DFT results

We ran HSE06 with spin–orbit coupling on holes in SrAlO(BO3) (space group Pccn) (remark: The holes are so heavy that they may hop rather than move in bands, which the calculation assumes) and found that its highest power factor over relaxation time (900 K) is 8.0 ×10¹⁰ W/(m K² s). We ran r2SCAN with spin–orbit coupling on K2Se3 (potassium triselenide) (space group Cmc2_1) (remark: The undoped crystal's own electrons and holes change the coefficient by 10 μV/K or more up to 10¹⁹ per cm³ at 900 K, and the second set's often at heavier doping and lower temperature too. Those values, of which some even have their sign reversed, hang on the gap, and on giving electrons and holes the same relaxation time. r2SCAN usually makes a gap too narrow. HSE06 gives these bands a gap of 1.49 eV) and found that its undoped conductivity over relaxation time (600 K) is 0.0014 ×10¹⁸ per Ω m s and its undoped conductivity over relaxation time (900 K) is 0.052 ×10¹⁸ per Ω m s. When Cu3Al2(SeO3)6 (space group P2_1/c) is calculated with r2SCAN+U, the field gradient Vzz (Al) is 1.05 ×10²¹ V/m², the field gradient's asymmetry (Al) is 0.09, the quadrupole coupling size (Al) is 3.73 MHz and the highest NQR line (Al) is 1.12 MHz. We ran HSE06 with spin–orbit coupling on electron carriers in UO2(H2AsO4)2·H2O (space group C2/c) (remark: The electrons are so heavy that they may hop rather than move in bands, which the calculation assumes) and found that its highest power factor over relaxation time (300 K) is 0.39 ×10¹⁰ W/(m K² s), its highest power factor over relaxation time (600 K) is 0.23 ×10¹⁰ W/(m K² s) and its highest power factor over relaxation time (900 K) is 0.17 ×10¹⁰ W/(m K² s). When the tantalum cobalt silicide Ta4CoSi (space group P4/mcc) is calculated with r²SCAN, the density is 14.22 g/cm³, the energy above competing phases is 25 meV/atom, the cohesive energy is 7.28 eV/atom and the states at Fermi level is 0.71 per eV per atom. We ran HSE on Rb2Au2SeS5 (space group C2) and found that its energy of formation is -0.51 eV/atom. When the yttrium platinum iodide Y6PtI10 (space group P-1) is calculated with r2SCAN+rVV10, the bulk over shear modulus is 1.48, the longitudinal sound speed is 2.80 km/s, the transverse sound speed is 1.67 km/s, the mean sound speed is 1.85 km/s, the Debye temperature is 165 K and the minimum lattice thermal conductivity is 0.31 W/(m K). We ran r²SCAN on the zirconium titanium zinc nitride ZrTi2ZnN (space group P4/mmm) and found that its mean Bader basin volume (Zr) is 15.2 Å³, its mean Bader basin volume (Ti) is 12.3 Å³, its mean Bader basin volume (Zn) is 23.1 Å³ and its mean Bader basin volume (N) is 12.0 Å³. We ran DD-r2SCANH on substitutional copper on the mercury site in cadmium mercury zinc sulfide Cd2HgZnS4 (space group Pm) (1 in 4) and found that its calculated gap between filled and empty levels is 1.024 eV, its net spin moment of the cell is 1 μB and its largest spin moment on one atom is 0.533 μB. We ran GGA-PBEsol on the scandium indium aluminum nitride ScInAl2N4 (space group P2/m) and found that its lowest optical phonon at the zone centre (negative if imaginary) is 153.4 cm⁻¹, its mean electronic relative permittivity is 7.580 and its long-wavelength refractive index (mean over directions) is 2.753. When the cadmium manganese indium chloride CdMnIn2Cl6 (space group R-3) is calculated with r2SCAN+U+rVV10, the distance to the next valence band of its spin is 0.00 eV. When C12H11ClO4S (space group P-1) is calculated with r2SCAN+rVV10, the electrons per atom (filled shells, S 3p) is 2.8, the band centre from the valence band top (filled shells, S 3p) is -4.95 eV, the electrons per atom (filled shells, Cl 3p) is 5.1 and the band centre from the valence band top (filled shells, Cl 3p) is -3.28 eV. We ran GGA-PBEsol on Ti5Mg3 (space group Cmmm) (remark: without LO-TO splitting) and found that its top optical phonon is 333 cm-1. When the hafnium titanium nitride Hf2TiN3 (space group P-3m1) is calculated with OFR2, the energy of formation is -1.87 eV/atom. When Se on F's site in BaCuSeF (space group P4/nmm) (in the growth that favours it most) is calculated with r2SCAN with HSE06 band edges, the formation energy with Fermi level in mid gap is 2.31 eV. When a (001)-oriented surface of nickel platinum silicide Ni3PtSi2 (space group P4mm) (terminated by Pt over Si) is calculated with r²SCAN, the work function is 4.79 eV. When a film of Ru2P on 3C-SiC (001) is calculated with r2SCAN with HSE06 band edges (remark: this method failed its lab check), the electron barrier is 0.58 eV and the hole barrier is 1.65 eV. We ran r²SCAN on intermetallic Sc2AgAl2 (space group P4/mbm) and found that its electrons per atom (filled shells, Sc 3d) is 1.8, its band centre from the Fermi level (filled shells, Sc 3d) is -1.26 eV, its electrons per atom (filled shells, Ag 4d) is 9.7, its band centre from the Fermi level (filled shells, Ag 4d) is -5.33 eV, its electrons per atom (filled shells, Al 3p) is 2.6 and its band centre from the Fermi level (filled shells, Al 3p) is -2.34 eV. We ran r2SCAN with spin–orbit coupling on Rb2PaF7 (space group C2/c) and found that its valence spin splitting is 0.00 meV, its valence spin splitting coefficient α is 0.00 eV Å, its conduction spin splitting is 0.00 meV and its conduction spin splitting coefficient α is 0.00 eV Å. We ran LDA on Ca2MgNSb (space group P4/mmm) and found that its energy of formation is -1.13 eV/atom. We ran r2SCAN with HSE06 band edges on substitutional aluminum on the magnesium site in MgSb2O4 (space group P4_2/mbc) (in the growth that favours it most) and found that its formation energy with Fermi level at valence band top (charge +1) is -1.81 eV and its formation energy with Fermi level at valence band top (charge 0) is 1.47 eV. We ran r2SCAN+rVV10 with HSE06 band edges on S vacancy in AlPS4 (space group P-42c) and found that its transition level below conduction band (+1/0) is 2.91 eV and its transition level above valence band (0/-2) is 2.65 eV. We ran r²SCAN on intermetallic CoNi8Rh4 (space group C2/m) and found that its site moments (Co) is 2.17 μB. We ran r²SCAN on PdAsS (space group P2_13) and found that its energy of formation is -0.41 eV/atom.